Calculations on tetragonal CaGa8Pd4 [I4/mmm] with r2SCAN yield a minimum palladium–gallium bond distance d_min of 2.60 Å, a shortest Ga–Ga bond length of 2.62 Å and a minimum calcium–gallium bond distance d_min of 3.08 Å. With r2SCAN, we obtain for trigonal Ba4Ir2O9 [P-3m1] a minimum iridium–oxygen bond distance d_min of 1.90 Å and a minimum barium–oxygen bond distance d_min of 2.53 Å. With r2SCAN, we obtain for tetragonal Au4Ba2MgSn3 [P-4m2] a minimum gold–tin bond distance d_min of 2.77 Å, a minimum magnesium–gold bond distance d_min of 2.78 Å and a minimum barium–gold bond distance d_min of 3.61 Å. Calculations on orthorhombic GaK [Pnma] with r2SCAN yield a shortest Ga–Ga bond length of 2.40 Å and a minimum potassium–gallium bond distance d_min of 3.54 Å. Calculations on Ca2CrZrO6 [P21/c] with r²SCAN+U yield a minimum chromium–oxygen bond distance d_min of 1.90 Å, a minimum zirconium–oxygen bond distance d_min of 2.06 Å and a minimum calcium–oxygen bond distance d_min of 2.35 Å. Calculations on monoclinic Bi2Rb3ScSe6 [C2/m] with r²SCAN+rVV10 yield a minimum scandium–selenium bond distance d_min of 2.76 Å, a minimum bismuth–selenium bond distance d_min of 2.94 Å and a minimum rubidium–selenium bond distance d_min of 3.36 Å. Calculations on HfTi4Nb [P21/m] with r2SCAN yield a minimum titanium–niobium bond distance d_min of 2.75 Å, a shortest Ti–Ti bond length of 2.84 Å and a minimum hafnium–titanium bond distance d_min of 2.98 Å. Calculations on trigonal Cl9Pb2Rb3Sn [P-3m1] with r²SCAN+rVV10 yield a minimum tin–chlorine bond distance d_min of 2.76 Å, a minimum lead–chlorine bond distance d_min of 2.79 Å and a minimum rubidium–chlorine bond distance d_min of 3.59 Å. Calculations on monoclinic AuCa6Pd3 [P21/m] with r2SCAN yield a shortest Pd–Pd bond length of 2.82 Å, a minimum calcium–palladium bond distance d_min of 2.84 Å and a minimum palladium–gold bond distance d_min of 2.90 Å. Calculations on RbTlO2 [R-3m] with r2SCAN yield a minimum thallium–oxygen bond distance d_min of 2.33 Å and a minimum rubidium–oxygen bond distance d_min of 2.85 Å. With r2SCAN, we obtain for rhombohedral CsHgPd2 [R-3m] a minimum palladium–mercury bond distance d_min of 2.73 Å and a minimum cesium–palladium bond distance d_min of 3.27 Å. With r2SCAN, we obtain for SrCa8Ag6 [R-3] a minimum calcium–silver bond distance d_min of 3.13 Å and a minimum strontium–silver bond distance d_min of 3.25 Å. Calculations on tetragonal GaIrMg2Sr [P4/mmm] with r2SCAN yield a minimum iridium–gallium bond distance d_min of 2.41 Å, a minimum magnesium–iridium bond distance d_min of 2.51 Å and a minimum strontium–magnesium bond distance d_min of 3.48 Å. With r²SCAN+rVV10, we obtain for monoclinic CdNaSbTe3 [P21/m] a minimum cadmium–tellurium bond distance d_min of 2.81 Å, a minimum antimony–tellurium bond distance d_min of 2.85 Å and a minimum sodium–tellurium bond distance d_min of 3.25 Å. With r2SCAN, we obtain for monoclinic Ge2Rh [C2/m] a shortest Ge–Ge bond length of 2.43 Å and a minimum rhodium–germanium bond distance d_min of 2.48 Å. With r²SCAN+rVV10, we obtain for AgICl [C2/m] a minimum silver–chlorine bond distance d_min of 2.52 Å and a minimum silver–iodine bond distance d_min of 2.80 Å. Calculations on rhombohedral F6HgV [R-3] with r2SCAN yield a minimum vanadium–fluorine bond distance d_min of 1.85 Å and a minimum mercury–fluorine bond distance d_min of 2.31 Å. Calculations on Sr2HfSnO6 [Fm-3m] with r2SCAN yield a minimum tin–oxygen bond distance d_min of 2.04 Å, a minimum hafnium–oxygen bond distance d_min of 2.05 Å and a minimum strontium–oxygen bond distance d_min of 2.89 Å. Calculations on monoclinic ordered Ba1.5Sr3.5Ga2 [C2/m] with r2SCAN yield a minimum strontium–gallium bond distance d_min of 3.24 Å and a minimum barium–gallium bond distance d_min of 3.68 Å. With r2SCAN, we obtain for orthorhombic Au5NiZn6 [Immm] a minimum nickel–zinc bond distance d_min of 2.54 Å and a minimum gold–zinc bond distance d_min of 2.63 Å. Calculations on monoclinic MnO6Tb2Zn [P21/c] with r²SCAN+U yield a minimum manganese–oxygen bond distance d_min of 1.90 Å, a minimum zinc–oxygen bond distance d_min of 2.04 Å and a minimum terbium–oxygen bond distance d_min of 2.25 Å. Calculations on orthorhombic InMg2Sr6 [Fmmm] with r2SCAN yield a minimum strontium–indium bond distance d_min of 3.53 Å and a minimum strontium–magnesium bond distance d_min of 3.57 Å. With r2SCAN, we obtain for CrNi12Cu3 [P4/mmm] a minimum nickel–copper bond distance d_min of 2.47 Å, a shortest Ni–Ni bond length of 2.47 Å and a minimum chromium–nickel bond distance d_min of 2.48 Å. With r²SCAN+rVV10, we obtain for triclinic C24H18N6 [P-1] a minimum hydrogen–nitrogen bond distance d_min of 1.02 Å, a minimum carbon–hydrogen bond distance d_min of 1.08 Å, a minimum carbon–nitrogen bond distance d_min of 1.17 Å and a shortest C–C bond length of 1.36 Å.